{"formula": "In2PdPt3Te6", "sg": "P-3m1", "xc": "r²SCAN+rVV10", "ε_2^inter(3 eV)": 13, "ε_2^inter(5 eV)": 6.3}
{"formula": "Ag2SiAs2", "sg": "I-42d", "xc": "r2SCAN", "silver 4d occupation number per atom": 9.8, "VBM-referenced center of mass of the occupied Ag 4d partial DOS [eV]": -4.59, "silicon 3p occupation number per atom": 2.5, "arsenic 4s occupation number per atom": 1.6, "VBM-referenced center of mass of the occupied As 4s partial DOS [eV]": -11.59, "arsenic 4p occupation number per atom": 3.9}
{"formula": "non-crystalline aluminum silicon lanthanum oxynitride (Si/(Al+Si+La) = 0.21, La/(Al+Si+La) = 0.18, N/(N+O) = 0.4)", "xc": "r²SCAN+rVV10", "remark": "a learned potential made the glass; this method failed its lab check; its conductivities tend to be low", "diffuson thermal conductivity (Allen-Feldman) at 300 K [W/m·K]": 0.993, "α(300 K) [mm²/s]": 0.454}
{"formula": "(130) Ga6N4O3 surface", "sg": "Imm2", "xc": "r2SCAN", "specific surface energy [J m⁻²]": 1.51}
{"formula": "Ag3CsK2Sb2", "sg": "R-3m", "xc": "r2SCAN", "r2SCAN-calculated gap in the absence of spin-orbit effects [eV]": 1.31}
{"formula": "C6H18SSi2", "sg": "C2/c", "xc": "r²SCAN with spin–orbit coupling", "VB spin splitting [meV]": 0.00, "valence-band spin-splitting strength α_v [eV Å]": 0.00, "SOC-induced conduction-band spin splitting [meV]": 0.00, "spin-splitting strength α in the conduction band [eV Å]": 0.00}
{"formula": "HfMnSe5Sr2", "sg": "Cmc21", "case": "T = 600 K", "xc": "r²SCAN+rVV10", "median group velocity of heat-carrying phonons along the direction of highest thermal conductivity [km s⁻¹]": 1.3, "median relaxation time of heat-carrying phonons along the highest-κ direction [ps]": 2.7}
{"formula": "zincblende GaP", "xc": "full matrix elements in PBEsol, on HSE06's bands", "hole mobility calculated with full matrix elements [cm² V⁻¹ s⁻¹]": 250}
{"formula": "CaSb2F12", "sg": "P-1", "xc": "MS1", "remark": "doubtful: it includes the strain energy of another functional's geometry", "formation energy [eV/atom]": -2.60}
{"formula": "InRbS2", "sg": "C2/c", "xc": "r²SCAN+rVV10", "calculated direct band gap [eV]": 2.69}
{"formula": "(100) Ag3Au4In2 surface", "sg": "C2/m", "case": "8.8 Å slab", "xc": "PBEsol+D3", "E_vac − E_F [eV]": 4.32}
{"formula": "RbSb3Sn3", "sg": "Pnma", "case": "temperature: 900, bands: hse06, doping: 19", "xc": "Boltzmann transport at a constant relaxation time (r²SCAN's bands fitted to HSE06's, with spin-orbit coupling)", "Seebeck coefficient at 900 K and an electron concentration of 10¹⁹ cm⁻³ in the constant relaxation time approximation [uV/K]": -462, "conductivity effective mass m*_c for 10¹⁹ cm⁻³ n-type doping at 900 K [m₀]": 0.62, "N_v*K* for 10¹⁹ electrons/cm³ at T = 900 K": 2.9, "maximum n-type power factor at 900 K (τ = 10 fs) [μW/(cm K²)]": 49.1, "maximum n-type power factor along the best axis at 900 K (τ = 10 fs) [μW/(cm K²)]": 118.7, "best-to-worst-axis S²σ ratio at 900 K, at the electron concentration that maximises the best-axis S²σ": 10.0}